DFT (PBEsol) gives ordered Mg₀.₂Zn₀.₆Cd₀.₂O (No. 8) a unit cell volume of 250.6 Å³ and a number of atoms in the cell of 20.
r2SCAN+D4 predicts that gaspéite (nickel(II) carbonate) has a unit cell volume (hexagonal axes) of 265.2 Å³ and a number of atoms in the cell of 30.